First-principles data

| compound | symmetry | case | experiment | theory | remark | result |
|---|---|---|---|---|---|---|
| half-Heusler TiCoAs | - | - | - | PBEsol | - | lowest optical phonon at the zone centre (negative if imaginary) 258.1 cm⁻¹; mean electronic relative permittivity 18.97; mean lattice thermal conductivity at 300 K 32.98 W/(m K); mean lattice thermal conductivity at 300 K with a single isotope of each element 33.83 W/(m K); long-wavelength refractive index (mean over directions) 4.356; birefringence (extraordinary less ordinary index) 0.000 |
| CoAu3 | Pm-3m | - | - | EAM (force field) | not the ground state | lowest optical phonon at the zone centre (negative if imaginary) 84.75 cm⁻¹ |
| anti-CdI2-type ditantalum carbide | - | at 3 GPa | - | LDA | - | lowest optical phonon at the zone centre (negative if imaginary) 133.0 cm⁻¹ |
| B3N2P | I-4m2 | - | - | GFN1-xTB (tight binding) | - | lowest optical phonon at the zone centre (negative if imaginary) 328.4 cm⁻¹ |
| PbFI | P4/nmm | - | - | PET-OMAD-S (machine-learned potential) | - | lowest optical phonon at the zone centre (negative if imaginary) 38.19 cm⁻¹ |
| CsGeBrI2 | Cm | - | - | PBEsol | - | lowest optical phonon at the zone centre (negative if imaginary) 19.19 cm⁻¹ |
| InAl2N3 | I-4m2 | - | - | PBEsol | - | lowest optical phonon at the zone centre (negative if imaginary) 156.6 cm⁻¹; mean lattice thermal conductivity at 300 K 87.27 W/(m K); lattice thermal conductivity across the c axis at 300 K 106.8 W/(m K); mean lattice thermal conductivity at 300 K with a single isotope of each element 87.82 W/(m K) |
| MgSO4 | I-4 | - | - | PBEsol | - | lowest optical phonon at the zone centre (negative if imaginary) 81.22 cm⁻¹ |
| NbWMo2 | Fm-3m | - | - | r2SCAN | - | lowest optical phonon at the zone centre (negative if imaginary) 187.2 cm⁻¹; electron-phonon coupling constant λ 0.279; electrons' mean free path at 300 K 16.22 nm |
| rock-salt titanium(III) nitride | - | +2% biaxial strain in the (110) plane | - | PBEsol | - | lowest optical phonon at the zone centre (negative if imaginary) 473.0 cm⁻¹ |
| CaGaSiH | P3m1 | +3% biaxial strain in the (0001) plane | - | PBEsol | - | lowest optical phonon at the zone centre (negative if imaginary) 149.0 cm⁻¹ |
| hcp elemental cadmium | - | -0.8% uniaxial strain along [0001] | unstrained Cd (P63/mmc): electron–phonon coupling constant = 0.4 (empirical, from tunnelling, Tc and specific heat); unstrained Cd (hcp, P63/mmc): resistivity = 7.79 μΩ cm (along c, 298 K); unstrained Cd (hexagonal, P63/mmc): resistivity = 6.8 μΩ cm (single crystal, in the basal plane, 293 K) | PBEsol | - | lowest optical phonon at the zone centre (negative if imaginary) 37.86 cm⁻¹; resistivity from phonons at 300 K (in the basal plane) 8.417 μΩ cm; resistivity from phonons at 300 K (along c) 11.67 μΩ cm; electron-phonon coupling constant λ 0.549; electrons' mean free path at 300 K 13.86 nm |
| CuBeP | P4/nmm | - | - | PET-OMat-S (machine-learned potential) | - | lowest optical phonon at the zone centre (negative if imaginary) -50.55 cm⁻¹ |
| ZrW3N4 | Pm-3m | - | - | PBEsol | - | lowest optical phonon at the zone centre (negative if imaginary) -336.9 cm⁻¹ |
| dilanthanum triselenide | P-3m1 | - | - | PBEsol | - | lowest optical phonon at the zone centre (negative if imaginary) 67.78 cm⁻¹; mean lattice thermal conductivity at 300 K 1.415 W/(m K); lattice thermal conductivity across the c axis at 300 K 1.160 W/(m K); mean lattice thermal conductivity at 300 K with a single isotope of each element 1.418 W/(m K) |
| TaLuS2 | P-6m2 | - | - | PBEsol | - | lowest optical phonon at the zone centre (negative if imaginary) -40.72 cm⁻¹ |